Formula & Symmetry & System & Functional & Harmonic heat capacity at 298 K by r2SCAN [J/(mol K)] \\
\hline
Sc4SbTe3 & P63/mmc & element: Te & r²SCAN+rVV10, harmonic, at constant volume & 190.4 \\